Computed values

PET-OMat-S (machine-learned potential) gives TaIrGe (P-42m) a formation energy of -0.38 eV/atom.

r²SCAN gives YMn₂GaC (#63) a total magnetic moment per atom of 0.00 Bohr magnetons per atom.

r2SCAN shifted to the HSE06 gap gives Rb3BiPa2O9 (P-3m1) a static refractive index n(0) of 2.09, a high-frequency dielectric constant ε<sub>∞</sub> of 4.36, a refractive index at a wavelength of 589 nm of 2.18, an optical anisotropy Δn in the long-wavelength limit of 0.005, a birefringence at 589 nm of 0.006 and an Abbe number V<sub>d</sub> of 14.

r²SCAN predicts that ZnYPO (R-3m) has an α<sub>V</sub>/3 at 300 K of 10.4 ×10⁻⁶ K⁻¹, an average linear CTE (300–1000 K) of 11.3 ×10⁻⁶ K⁻¹, a coefficient of thermal expansion at 300 K in the full quasiharmonic approximation of 10.9 ×10⁻⁶ K⁻¹, an average Gruneisen parameter at 300 K of 1.50, a thermal pressure slope α<sub>V</sub>·K<sub>T</sub> at 300 K of 3.3 MPa/K and a relative volume increase due to zero-point motion of 0.59 % of volume.